Within DFT (LDA), delta-Al3Ni2 is found to have a cell volume V (5 atoms) of 64.80 Å³. Within r²SCAN+U, Ba3SrMo2O9 [P-3m1] is found to have a cell volume V (15 atoms) of 229.3 Å³. CsPbTaO4 [Cm] was studied in DFT-r2SCAN, where its unit cell volume (14 atoms) equals 253.8 Å³. Within DFT-PBEsol, Si5GeN8 [Cc] is found to have a cell volume of 610.9 Å³, a number of formula units Z of 4 and a volume per atom of 10.91 Å³. Within DFT-PBE, ZrO2 [C2/m] is found to have a unit-cell volume of 361.9 Å³ and a number of formula units Z of 8. Within DFT-PBE, AuCuSn2 [Imm2] is found to have a unit cell volume of 352.7 Å³ and a number of formula units Z of 4. Within DFT-PBEsol, CrCu3Se4 [P-43m] is found to have a unit cell volume of 168.0 Å³ and a number of atoms in the cell of 8. Ag3SeS2 [P4/mmm] was studied in MACE-MPA-0 (machine-learned potential), where its unit cell volume equals 110.8 Å³ and its number of atoms in the cell equals 6. Within DFT-PBEsol, Sn3GeC4 [Cm] (remark: doubtful: it relaxed to a cell whose proportions differ from the given one's by over 8%) is found to have a unit cell volume of 333.4 Å³, a number of atoms in the cell of 16 and a volume per atom of 20.84 Å³. Within r²SCAN+rVV10, α-SnTe is found to have a conventional cell volume (hexagonal axes) of 191.6 Å³, a number of atoms in the cell of 6 and a volume per atom of 31.93 Å³. Within DFT-r2SCAN, Sc4CBiPb [Cmcm] is found to have a volume of the unit cell of 608.5 Å³ and a number of atoms in the cell of 28. TaZrC [P3m1] was studied in DFT-r2SCAN, where its conventional cell volume (Z = 1) equals 45.98 Å³ and its volume per atom equals 15.33 Å³. Pu3Cd [P4mm] was studied in DFT-PBEsol, where its cell volume (Z = 1) equals 85.79 Å³. Pd4GaSi [Pmc21] was studied in DFT-r2SCAN, where its conventional cell volume equals 173.6 Å³, its number of atoms in the cell equals 12 and its volume per atom equals 14.47 Å³. SiO2 [C2] was studied in BKS (force field), where its cell volume equals 423.4 Å³ and its number of atoms in the cell equals 24. Sn2Pb3Se2Te3 [R-3m] was studied in DFT-PBEsol, where its unit cell volume (hexagonal axes) equals 913.1 Å³, its number of formula units Z equals 3 and its volume per atom equals 30.44 Å³.